We ran r2SCAN+SOC on IrBi2 in P2_1/c, no. 14 (remark: The undoped crystal's own electrons and holes change the coefficient by 10 μV/K or more up to 10²⁰ per cm³ at 300 K, up to 10²⁰ at 600 K and up to 10²¹ at 900 K, and the second set's often at heavier doping and lower temperature too. Those values, of which some even have their sign reversed, hang on the overlap, and on giving electrons and holes the same relaxation time. HSE06 gives these bands a gap of 0.07 eV) and found that its intrinsic thermopower along the most conductive direction at 300 K is 68 μV K⁻¹, its intrinsic thermopower along the most conductive direction at 600 K is -33 μV K⁻¹, its intrinsic thermopower along the most conductive direction at 900 K is -47 μV K⁻¹, its undoped Seebeck coefficient along the second-best conducting direction at 300 K is -16 μV K⁻¹, its undoped Seebeck coefficient along the second-best conducting direction at 600 K is 53 μV K⁻¹ and its undoped Seebeck coefficient along the second-best conducting direction at 900 K is 17 μV K⁻¹.
We ran r2SCAN+SOC on γ′-gallium monoselenide and found that its undoped a-axis Seebeck coefficient at 900 K is -660 μV K⁻¹ and its Seebeck coefficient S_c of the undoped material at 900 K is 256 μV K⁻¹.
When Bi2MgS4 in C2/m, no. 12 is calculated with HSE06+SOC, the intrinsic thermopower at 900 K is -415 μV K⁻¹.
When tetragonal dimagnesium cobalt pentahydride is calculated with r2SCAN+SOC (remark: The undoped crystal's own electrons and holes change the coefficient by 10 μV/K or more up to 10¹⁹ per cm³ at 600 K and up to 10²⁰ at 900 K, and the second set's often at heavier doping and lower temperature too. Those values, of which some even have their sign reversed, hang on the gap, and on giving electrons and holes the same relaxation time. r2SCAN usually makes a gap too narrow. HSE06 gives these bands a gap of 1.32 eV), the intrinsic thermopower at 300 K is -400 μV K⁻¹, the intrinsic thermopower at 600 K is -218 μV K⁻¹ and the intrinsic thermopower at 900 K is -166 μV K⁻¹.
We ran r2SCAN+SOC on CuGaSeS in Cc (remark: The undoped crystal's own electrons and holes change the coefficient by 10 μV/K or more up to 10¹⁸ per cm³ at 900 K, and the second set's often at heavier doping and lower temperature too. Those values hang on the gap, and on giving electrons and holes the same relaxation time. r2SCAN usually makes a gap too narrow. HSE06 gives these bands a gap of 1.72 eV) and found that its intrinsic thermopower at 600 K is -522 μV K⁻¹ and its intrinsic thermopower at 900 K is -354 μV K⁻¹.
We ran r2SCAN+SOC on HfGeTe4 in Cmc21 (remark: The undoped crystal's own electrons and holes change the coefficient by 10 μV/K or more up to 10¹⁸ per cm³ at 600 K and up to 10¹⁹ at 900 K, and the second set's often at heavier doping and lower temperature too. Those values hang on the gap, and on giving electrons and holes the same relaxation time. r2SCAN usually makes a gap too narrow. HSE06 gives these bands a gap of 0.64 eV) and found that its intrinsic thermopower at 600 K is -18 μV K⁻¹.
When CaMgSn in Pnma, no. 62 is calculated with r2SCAN+SOC (remark: The undoped crystal's own electrons and holes change the coefficient by 10 μV/K or more up to 10²⁰ per cm³ at 300 K, up to 10²⁰ at 600 K and up to 10²⁰ at 900 K, and the second set's often at heavier doping and lower temperature too. Those values, of which some even have their sign reversed, hang on the overlap, and on giving electrons and holes the same relaxation time. r2SCAN can close a real gap. HSE06 gives these bands no gap), the Seebeck coefficient S_c of the undoped material at 300 K is -72 μV K⁻¹, the Seebeck coefficient S_c of the undoped material at 600 K is -66 μV K⁻¹ and the Seebeck coefficient S_c of the undoped material at 900 K is -53 μV K⁻¹.
We ran r2SCAN+SOC on Sr3Ca3SnS8 in R-3m, no. 166 and found that its undoped a-axis Seebeck coefficient at 900 K is -499 μV K⁻¹ and its Seebeck coefficient S_c of the undoped material at 900 K is -492 μV K⁻¹.
When Ag2SiSe3 in Cmc2_1, no. 36 is calculated with r2SCAN+SOC (remark: The undoped crystal's own electrons and holes change the coefficient by 10 μV/K or more up to 10¹⁸ per cm³ at 900 K, and the second set's often at heavier doping and lower temperature too. Those values hang on the gap, and on giving electrons and holes the same relaxation time. r2SCAN usually makes a gap too narrow. HSE06 gives these bands a gap of 1.47 eV), the undoped a-axis Seebeck coefficient at 600 K is -134 μV K⁻¹, the undoped a-axis Seebeck coefficient at 900 K is -82 μV K⁻¹, the intrinsic Seebeck coefficient along the b axis at 600 K is -665 μV K⁻¹, the intrinsic Seebeck coefficient along the b axis at 900 K is -435 μV K⁻¹, the Seebeck coefficient S_c of the undoped material at 600 K is -719 μV K⁻¹ and the Seebeck coefficient S_c of the undoped material at 900 K is -491 μV K⁻¹.
When AuGeP in C2, no. 5 is calculated with r2SCAN+SOC (remark: The undoped crystal's own electrons and holes change the coefficient by 10 μV/K or more up to 10¹⁸ per cm³ at 600 K and up to 10¹⁹ at 900 K, and the second set's often at heavier doping and lower temperature too. Those values hang on the gap, and on giving electrons and holes the same relaxation time. r2SCAN usually makes a gap too narrow. HSE06 gives these bands a gap of 0.57 eV), the intrinsic thermopower along the most conductive direction at 300 K is 214 μV K⁻¹, the intrinsic thermopower along the most conductive direction at 600 K is 113 μV K⁻¹, the intrinsic thermopower along the most conductive direction at 900 K is 78 μV K⁻¹, the undoped Seebeck coefficient along the second-best conducting direction at 300 K is -560 μV K⁻¹, the undoped Seebeck coefficient along the second-best conducting direction at 600 K is -299 μV K⁻¹ and the undoped Seebeck coefficient along the second-best conducting direction at 900 K is -202 μV K⁻¹.
When Ba2CaPd3O6 in Fmmm, no. 69 is calculated with r2SCAN+SOC, the undoped a-axis Seebeck coefficient at 900 K is -106 μV K⁻¹, the intrinsic Seebeck coefficient along the b axis at 900 K is -734 μV K⁻¹ and the Seebeck coefficient S_c of the undoped material at 900 K is 302 μV K⁻¹.
We ran r2SCAN+SOC on IrAsP in P2_1/c, no. 14 (remark: The undoped crystal's own electrons and holes change the coefficient by 10 μV/K or more up to 10¹⁸ per cm³ at 900 K, and the second set's often at heavier doping and lower temperature too. Those values hang on the gap, and on giving electrons and holes the same relaxation time. r2SCAN usually makes a gap too narrow. HSE06 gives these bands a gap of 1.30 eV) and found that its intrinsic thermopower at 600 K is 433 μV K⁻¹ and its intrinsic thermopower at 900 K is 312 μV K⁻¹.
We ran r2SCAN+SOC on Ag2GeTeS2 in Imm2 (remark: The undoped crystal's own electrons and holes change the coefficient by 10 μV/K or more up to 10¹⁸ per cm³ at 600 K and up to 10¹⁹ at 900 K, and the second set's often at heavier doping and lower temperature too. Those values, of which some even have their sign reversed, hang on the gap, and on giving electrons and holes the same relaxation time. r2SCAN usually makes a gap too narrow. HSE06 gives these bands a gap of 0.97 eV) and found that its Seebeck coefficient S_c of the undoped material at 300 K is -420 μV K⁻¹, its Seebeck coefficient S_c of the undoped material at 600 K is -169 μV K⁻¹ and its Seebeck coefficient S_c of the undoped material at 900 K is -53 μV K⁻¹.
We ran r2SCAN+SOC on Sr2HfS4 in Pbam, no. 55 and found that its undoped a-axis Seebeck coefficient at 900 K is 208 μV K⁻¹, its intrinsic Seebeck coefficient along the b axis at 900 K is 876 μV K⁻¹ and its Seebeck coefficient S_c of the undoped material at 900 K is -686 μV K⁻¹.
We ran HSE06+SOC on SrAu2SnS4 in I222, no. 23 and found that its intrinsic thermopower at 900 K is -82 μV K⁻¹.
When SbTe in P-3m1, no. 164 is calculated with r2SCAN+SOC (remark: The undoped crystal's own electrons and holes change the coefficient by 10 μV/K or more up to 10¹⁹ per cm³ at 300 K, up to 10²⁰ at 600 K and up to 10²⁰ at 900 K, and the second set's often at heavier doping and lower temperature too. Those values hang on the overlap, and on giving electrons and holes the same relaxation time. r2SCAN can close a real gap. HSE06 gives these bands no gap), the intrinsic thermopower at 300 K is 72 μV K⁻¹ and the intrinsic thermopower at 600 K is 64 μV K⁻¹.
We ran r2SCAN+SOC on CaCuP in P6_3/mmc, no. 194 (remark: The undoped crystal's own electrons and holes change the coefficient by 10 μV/K or more up to 10¹⁹ per cm³ at 300 K, up to 10²⁰ at 600 K and up to 10²⁰ at 900 K, and the second set's often at heavier doping and lower temperature too. Those values hang on the overlap, and on giving electrons and holes the same relaxation time. r2SCAN can close a real gap. HSE06 gives these bands a gap of 0.40 eV) and found that its intrinsic thermopower at 300 K is 13 μV K⁻¹, its intrinsic thermopower at 600 K is 21 μV K⁻¹ and its intrinsic thermopower at 900 K is 24 μV K⁻¹.
We ran HSE06+SOC on CaYCuTe3 in P21/m and found that its intrinsic thermopower at 600 K is -185 μV K⁻¹ and its intrinsic thermopower at 900 K is -148 μV K⁻¹.
We ran HSE06+SOC on AlTaS4 in P2/m, no. 10 and found that its intrinsic thermopower along the most conductive direction at 300 K is -932 μV K⁻¹, its intrinsic thermopower along the most conductive direction at 600 K is -534 μV K⁻¹, its intrinsic thermopower along the most conductive direction at 900 K is -372 μV K⁻¹, its undoped Seebeck coefficient along the second-best conducting direction at 300 K is 662 μV K⁻¹, its undoped Seebeck coefficient along the second-best conducting direction at 600 K is 355 μV K⁻¹ and its undoped Seebeck coefficient along the second-best conducting direction at 900 K is 237 μV K⁻¹.
When YAg3Se3 in R-3 is calculated with HSE06+SOC, the intrinsic thermopower at 900 K is -534 μV K⁻¹.
We ran HSE06+SOC on Ba3Hf2S7 in I4/mmm and found that its intrinsic thermopower at 900 K is -662 μV K⁻¹.
When AlSiS in R-3m, no. 166 is calculated with r2SCAN+SOC (remark: The undoped crystal's own electrons and holes change the coefficient by 10 μV/K or more up to 10¹⁸ per cm³ at 900 K, and the second set's often at heavier doping and lower temperature too. Those values hang on the gap, and on giving electrons and holes the same relaxation time. r2SCAN usually makes a gap too narrow. HSE06 gives these bands a gap of 1.47 eV), the undoped a-axis Seebeck coefficient at 600 K is 280 μV K⁻¹, the undoped a-axis Seebeck coefficient at 900 K is 195 μV K⁻¹, the Seebeck coefficient S_c of the undoped material at 600 K is -1153 μV K⁻¹ and the Seebeck coefficient S_c of the undoped material at 900 K is -825 μV K⁻¹.
When BaScS2F in P4/mmm, no. 123 is calculated with r2SCAN+SOC, the intrinsic thermopower at 900 K is -243 μV K⁻¹.
When Pt9Cu3B5 in P-62m, no. 189 is calculated with r2SCAN+SOC (remark: The undoped crystal's own electrons and holes change the coefficient by 10 μV/K or more up to 10²¹ per cm³ at 300 K, up to 10²¹ at 600 K and up to 10²¹ at 900 K, and the second set's often at heavier doping and lower temperature too. Those values, of which some even have their sign reversed, hang on the overlap, and on giving electrons and holes the same relaxation time. r2SCAN can close a real gap. HSE06 gives these bands no gap), the intrinsic thermopower at 300 K is -12 μV K⁻¹, the intrinsic thermopower at 600 K is -21 μV K⁻¹ and the intrinsic thermopower at 900 K is -26 μV K⁻¹.
When NaSmTe2 in R-3m, no. 166 is calculated with r2SCAN+SOC (remark: The undoped crystal's own electrons and holes change the coefficient by 10 μV/K or more up to 10¹⁸ per cm³ at 900 K, and the second set's often at heavier doping and lower temperature too. Those values hang on the gap, and on giving electrons and holes the same relaxation time. r2SCAN usually makes a gap too narrow. In the DFT code and without spin-orbit coupling, HSE06 gives these bands a gap of 1.72 eV), the intrinsic thermopower at 600 K is -145 μV K⁻¹ and the intrinsic thermopower at 900 K is -136 μV K⁻¹.
When Cu2WTe4 in I-42m, no. 121 is calculated with r2SCAN+SOC (remark: The undoped crystal's own electrons and holes change the coefficient by 10 μV/K or more up to 10¹⁸ per cm³ at 600 K and up to 10¹⁹ at 900 K, and the second set's often at heavier doping and lower temperature too. Those values hang on the gap, and on giving electrons and holes the same relaxation time. r2SCAN usually makes a gap too narrow. HSE06 gives these bands a gap of 0.95 eV), the intrinsic thermopower at 300 K is 513 μV K⁻¹, the intrinsic thermopower at 600 K is 320 μV K⁻¹ and the intrinsic thermopower at 900 K is 242 μV K⁻¹.
We ran HSE06+SOC on Sb2Te3 in C2/m and found that its intrinsic thermopower along the most conductive direction at 300 K is 22 μV K⁻¹, its intrinsic thermopower along the most conductive direction at 600 K is -9 μV K⁻¹, its intrinsic thermopower along the most conductive direction at 900 K is -31 μV K⁻¹, its undoped Seebeck coefficient along the second-best conducting direction at 300 K is 108 μV K⁻¹, its undoped Seebeck coefficient along the second-best conducting direction at 600 K is 11 μV K⁻¹ and its undoped Seebeck coefficient along the second-best conducting direction at 900 K is -67 μV K⁻¹.
We ran HSE06+SOC on Sr3SnSe4 in P4/mmm, no. 123 and found that its undoped a-axis Seebeck coefficient at 600 K is 25 μV K⁻¹ and its undoped a-axis Seebeck coefficient at 900 K is 10 μV K⁻¹.
When BaSrAuN in Cmcm, no. 63 is calculated with r2SCAN+SOC (remark: The undoped crystal's own electrons and holes change the coefficient by 10 μV/K or more up to 10¹⁹ per cm³ at 300 K, up to 10²⁰ at 600 K and up to 10²¹ at 900 K, and the second set's often at heavier doping and lower temperature too. Those values, of which some even have their sign reversed, hang on the gap, and on giving electrons and holes the same relaxation time. r2SCAN usually makes a gap too narrow), the undoped a-axis Seebeck coefficient at 300 K is -47 μV K⁻¹, the undoped a-axis Seebeck coefficient at 600 K is -125 μV K⁻¹, the undoped a-axis Seebeck coefficient at 900 K is -156 μV K⁻¹, the intrinsic Seebeck coefficient along the b axis at 300 K is -203 μV K⁻¹, the intrinsic Seebeck coefficient along the b axis at 600 K is -75 μV K⁻¹ and the intrinsic Seebeck coefficient along the b axis at 900 K is -39 μV K⁻¹.
When Y3In3TiS8 in R-3m, no. 166 is calculated with r2SCAN+SOC (remark: The undoped crystal's own electrons and holes change the coefficient by 10 μV/K or more up to 10¹⁹ per cm³ at 300 K, up to 10¹⁹ at 600 K and up to 10²⁰ at 900 K, and the second set's often at heavier doping and lower temperature too. Those values hang on the gap, and on giving electrons and holes the same relaxation time. r2SCAN usually makes a gap too narrow. HSE06 gives these bands a gap of 0.30 eV), the undoped a-axis Seebeck coefficient at 300 K is -39 μV K⁻¹, the undoped a-axis Seebeck coefficient at 600 K is -21 μV K⁻¹, the undoped a-axis Seebeck coefficient at 900 K is 7 μV K⁻¹, the Seebeck coefficient S_c of the undoped material at 300 K is 148 μV K⁻¹, the Seebeck coefficient S_c of the undoped material at 600 K is 136 μV K⁻¹ and the Seebeck coefficient S_c of the undoped material at 900 K is 123 μV K⁻¹.
We ran r2SCAN+SOC on BaCu2SiTe4 in I222, no. 23 (remark: The undoped crystal's own electrons and holes change the coefficient by 10 μV/K or more up to 10¹⁹ per cm³ at 300 K, up to 10¹⁹ at 600 K and up to 10²⁰ at 900 K, and the second set's often at heavier doping and lower temperature too. Those values, of which some even have their sign reversed, hang on the gap, and on giving electrons and holes the same relaxation time. r2SCAN usually makes a gap too narrow. HSE06 gives these bands a gap of 0.59 eV) and found that its intrinsic thermopower at 300 K is -49 μV K⁻¹, its intrinsic thermopower at 600 K is -35 μV K⁻¹ and its intrinsic thermopower at 900 K is -35 μV K⁻¹.
When AgMgInSe3 in Cm, no. 8 is calculated with r2SCAN+SOC (remark: The undoped crystal's own electrons and holes change the coefficient by 10 μV/K or more up to 10¹⁸ per cm³ at 600 K and up to 10¹⁹ at 900 K, and the second set's often at heavier doping and lower temperature too. Those values hang on the gap, and on giving electrons and holes the same relaxation time. r2SCAN usually makes a gap too narrow. HSE06 gives these bands a gap of 1.21 eV), the intrinsic thermopower at 600 K is -365 μV K⁻¹ and the intrinsic thermopower at 900 K is -243 μV K⁻¹.